First-principles data

Calculations on tetragonal TiW$_2$Mn in #129 with DFT-PBEsol yield a volume of the conventional unit cell (8 atoms) of 114.3 Å³.